First-principles data

r²SCAN run on orthorhombic Fe2 O8 Os1 Sc1 [No. 65], 189Os Mössbauer spectroscopy finished: osmium isomer shift δ_IS (rel. to Ir-189 source) = -1.51 mm/s
HSE run on Ag5O2(PO4)2 [P-1] finished: ε_inf = 6.44, refractive index n = 2.54, optical anisotropy Δn = 1.161, reflectance R (hν < E_g) = 0.189, α_e = 35.3 Å³ per formula unit
r²SCAN run on tetragonal In1 Pd2 Zr3 [No. 123] finished: plasma frequency ω_p = 4.20 eV, r.m.s. Fermi speed = 4.14 ×10⁵ m/s, resistivity–mean free path product (ρλ) = 12.7 ×10⁻¹⁶ Ω m², minimum unscreened plasma frequency = 3.69 eV, highest plasma frequency ω_p in any direction = 4.44 eV, product of resistivity and electron mean free path along the most favourable axis = 11.0 ×10⁻¹⁶ Ω m²
HSE run on orthorhombic Al1 Be2 N4 P1 [No. 31] finished: theoretical direct gap E_g^dir = 6.71 eV, density = 3.29 g/cm3, E_compound − E_competing phases = -18 meV per atom
r²SCAN run on monoclinic Ag2 La2 Mg3 [No. 12] (remark: metallic, and in good metals electrons carry most of the heat) finished: Pugh's ductility index (B/G) = 2.41, speed of longitudinal sound waves = 3.79 km/s, shear sound velocity = 1.96 km/s, v_m = 2.19 km/s, Debye characteristic temperature = 221 K, κ_min = 0.49 W/mK
r²SCAN run on tetragonal ordered IrGa₀.₂Al₀.₈ [No. 123] finished: compression modulus = 252 GPa
r²SCAN run on TiVN2 [I41/amd], (105) surface finished: electron work function = 3.07 eV
r²SCAN run on tetragonal N12 W4 Zr3(110) slab [No. 125] (remark: may be polar) finished: specific surface energy = 1.42 J m⁻²